First-principles data

Task: estimate the r2SCAN with HSE06 band edges result for interstitial zirconium in Sr2Zr3O8 (C2/m) (at the allowed chemical potentials that minimize its formation energy).
Answer: formation energy with Fermi level at valence band top (charge +4) -13.72 eV, formation energy with Fermi level at valence band top (charge +3) -9.78 eV, formation energy with Fermi level at valence band top (charge +1) -0.42 eV, formation energy with Fermi level at valence band top (charge 0) 4.34 eV, formation energy with Fermi level at valence band top (charge -1) 9.42 eV and formation energy with Fermi level at valence band top (charge -2) 15.03 eV

Q: What does r2SCAN+rVV10 with HSE06 band edges give for tellurium-site nitrogen in Ba6Te3SeS2 (C2/m) (4g position, fractional coordinates 0, 0.34, 0, growth environment where the defect forms most readily)?
A: The formation energy with Fermi level at valence band top (charge +1) is 1.70 eV, the formation energy with Fermi level at valence band top (charge 0) is 2.24 eV and the formation energy with Fermi level at valence band top (charge -1) is 3.57 eV.

Q: What does r2SCAN with HSE06 band edges give for N on P's site in MnP4 (Cc) (site 4a at 0.29 0.06 0.52, in the growth that favours it most)?
A: The formation energy with Fermi level at valence band top (charge 0) is 2.13 eV and the formation energy with Fermi level at valence band top (charge -2) is 5.28 eV.

Task: estimate the r2SCAN with HSE06 band edges result for As on P's site in Ca3Ge2P4 (P21/c) (site 4e at 0.49 0.2 0.77, in the growth that favours it most).
Answer: formation energy with Fermi level at valence band top (charge 0) 0.03 eV

Task: estimate the r2SCAN with HSE06 band edges result for selenium-site oxygen in FeSbSe (P21/c) (at the allowed chemical potentials that minimize its formation energy).
Answer: formation energy with Fermi level at valence band top (charge +2) 0.54 eV and formation energy with Fermi level at valence band top (charge +1) 1.19 eV

Task: estimate the r2SCAN with HSE06 band edges result for interstitial Zn in CaZn3O4 (Cm) (in the growth that favours it most) (remark: further charges may be stable).
Answer: formation energy with Fermi level at valence band top (charge +2) -3.52 eV and formation energy with Fermi level at valence band top (charge 0) 2.31 eV

Task: estimate the r2SCAN with HSE06 band edges result for F on S's site in sulvanite-type Cu3TaS4 (P-43m) (in the growth that favours it most).
Answer: formation energy with Fermi level at valence band top (charge +1) 0.52 eV, formation energy with Fermi level at valence band top (charge 0) 2.53 eV and formation energy with Fermi level at valence band top (charge -1) 5.07 eV

Q: What does r2SCAN+rVV10 with HSE06 band edges give for oxygen-site fluorine in palladium selenite (P21/m) (4f site at (0.3, 0.54, 0.29), in equilibrium with the decomposition phases)?
A: The formation energy with Fermi level at valence band top (charge +1) is 0.03 eV, the formation energy with Fermi level at valence band top (charge 0) is 1.22 eV and the formation energy with Fermi level at valence band top (charge -1) is 2.56 eV.

Task: estimate the r2SCAN with HSE06 band edges result for antimony-site tellurium in Sr3SbBO3 (P63/mmc) (at the allowed chemical potentials that minimize its formation energy).
Answer: formation energy with Fermi level at valence band top (charge +1) -1.53 eV, formation energy with Fermi level at valence band top (charge 0) 1.12 eV and formation energy with Fermi level at valence band top (charge -1) 4.09 eV

Q: What does r2SCAN with HSE06 band edges give for Cl on O's site in PbZrO3 (Pbam) (site 4f at 0 0.5 0.27, in the growth that favours it most) (remark: further charges may be stable)?
A: The formation energy with Fermi level at valence band top (charge +1) is -0.10 eV and the formation energy with Fermi level at valence band top (charge -1) is 7.16 eV.

Q: What does r2SCAN with HSE06 band edges give for a germanium-on-magnesium antisite in CaIrO3-type magnesium metagermanate (at the allowed chemical potentials that minimize its formation energy) (remark: further charges may be stable)?
A: The formation energy with Fermi level at valence band top (charge +2) is -4.15 eV and the formation energy with Fermi level at valence band top (charge +1) is -1.23 eV.

Task: estimate the r2SCAN+rVV10 with HSE06 band edges result for selenium-site nitrogen in La3CuGeSe7 (P63) (6c site at fractional coordinates (0.1, 0.58, 0.26), growth optimized for forming this defect).
Answer: formation energy with Fermi level at valence band top (charge +1) 2.76 eV, formation energy with Fermi level at valence band top (charge 0) 2.95 eV and formation energy with Fermi level at valence band top (charge -1) 3.37 eV

Task: estimate the r2SCAN with HSE06 band edges result for zinc-site lithium in HgZn2S3 (Fdd2) (under growth conditions most conducive to the defect, on the 8a site at (0, 0, 0.5)).
Answer: formation energy with Fermi level at valence band top (charge +1) 1.03 eV, formation energy with Fermi level at valence band top (charge 0) 1.06 eV and formation energy with Fermi level at valence band top (charge -1) 1.11 eV

Task: estimate the r2SCAN with HSE06 band edges result for a vacant aluminum site in La3ZnAlS7 (P63) (at the allowed chemical potentials that minimize its formation energy) (remark: further charges may be stable).
Answer: formation energy with Fermi level at valence band top (charge +3) -0.35 eV, formation energy with Fermi level at valence band top (charge +2) 0.61 eV, formation energy with Fermi level at valence band top (charge +1) 1.57 eV, formation energy with Fermi level at valence band top (charge 0) 3.28 eV, formation energy with Fermi level at valence band top (charge -1) 4.19 eV and formation energy with Fermi level at valence band top (charge -2) 6.13 eV

Q: What does r2SCAN with HSE06 band edges give for interstitial Si in tetragonal SiS2 (I-42d) (in the growth that favours it most)?
A: The formation energy with Fermi level at valence band top (charge +4) is -1.28 eV, the formation energy with Fermi level at valence band top (charge +3) is -1.01 eV, the formation energy with Fermi level at valence band top (charge +2) is -0.72 eV, the formation energy with Fermi level at valence band top (charge +1) is 1.49 eV, the formation energy with Fermi level at valence band top (charge 0) is 3.43 eV and the formation energy with Fermi level at valence band top (charge -1) is 5.96 eV.

Task: estimate the r2SCAN with HSE06 band edges result for scandium-site chromium in Li2ScIO6 (R3) (at the chemical potentials of the host's decomposition phases) (remark: further charges may be stable).
Answer: formation energy with Fermi level at valence band top (charge +2) -0.99 eV and formation energy with Fermi level at valence band top (charge -2) 10.13 eV

Task: estimate the r2SCAN+rVV10 with HSE06 band edges result for a vacant beryllium site in MgBeSn2As4 (I-4) (at the allowed chemical potentials that minimize its formation energy).
Answer: formation energy with Fermi level at valence band top (charge +1) 1.24 eV, formation energy with Fermi level at valence band top (charge 0) 1.62 eV, formation energy with Fermi level at valence band top (charge -1) 2.23 eV and formation energy with Fermi level at valence band top (charge -2) 2.58 eV

Task: estimate the r2SCAN with HSE06 band edges result for interstitial lutetium in lutetium tantalate (I41/a) (at the allowed chemical potentials that minimize its formation energy).
Answer: formation energy with Fermi level at valence band top (charge +3) -6.08 eV and formation energy with Fermi level at valence band top (charge +2) -1.89 eV

Task: estimate the r2SCAN with HSE06 band edges result for barium-site potassium in Ba2Bi2O7 (Imma) (4c site (0.25, 0.25, 0.25), in equilibrium with the host's decomposition products) (remark: further charges may be stable).
Answer: formation energy with Fermi level at valence band top (charge +1) 1.07 eV and formation energy with Fermi level at valence band top (charge -1) 2.24 eV

Q: What does r2SCAN+rVV10 with HSE06 band edges give for samarium-site zirconium in Na3SmBr6 (R-3) (at the allowed chemical potentials that minimize its formation energy)?
A: The formation energy with Fermi level at valence band top (charge +1) is -2.91 eV, the formation energy with Fermi level at valence band top (charge 0) is 0.40 eV and the formation energy with Fermi level at valence band top (charge -1) is 5.17 eV.

Task: estimate the r2SCAN with HSE06 band edges result for Mg vacancy in CaMgSe2 (R-3m) (in the growth that favours it most).
Answer: formation energy with Fermi level at valence band top (charge +2) 1.72 eV, formation energy with Fermi level at valence band top (charge -1) 2.80 eV and formation energy with Fermi level at valence band top (charge -2) 3.37 eV

Q: What does r2SCAN with HSE06 band edges give for O vacancy in ZnRh2O4 (Fd-3m) (in the growth that favours it most)?
A: The formation energy with Fermi level at valence band top (charge 0) is 1.65 eV, the formation energy with Fermi level at valence band top (charge -1) is 3.96 eV and the formation energy with Fermi level at valence band top (charge -2) is 6.61 eV.

Q: What does r2SCAN+rVV10 with HSE06 band edges give for interstitial yttrium in BaY2Te4 (Pnma) (at the allowed chemical potentials that minimize its formation energy)?
A: The formation energy with Fermi level at valence band top (charge +3) is -1.41 eV and the formation energy with Fermi level at valence band top (charge +1) is 0.61 eV.

Task: estimate the r2SCAN with HSE06 band edges result for tellurium-site nitrogen in arsenopyrite-type RuSbTe (P21/c) (at the allowed chemical potentials that minimize its formation energy).
Answer: formation energy with Fermi level at valence band top (charge +3) 2.97 eV, formation energy with Fermi level at valence band top (charge +1) 3.73 eV and formation energy with Fermi level at valence band top (charge -1) 5.08 eV